Computed values

compound  symmetry  theory  result
H2TeNF5  #4  rev-vdW-DF2  volume of the unit cell 219.3 Å³; number of formula units Z 2
Ag2PdO2  Immm  DFT-PBE  unit cell volume (10 atoms) 142.2 Å³
Hf2LiIn  P4/mmm  hybrid DFT (HSE06)  volume of the unit cell 79.11 Å³; number of atoms in the cell 4
ordered Ba<sub>0.5</sub>Sr<sub>0.5</sub>Si<sub>2</sub>  #164  r2SCAN+rVV10  volume of the unit cell 145.1 Å³; number of atoms in the cell 6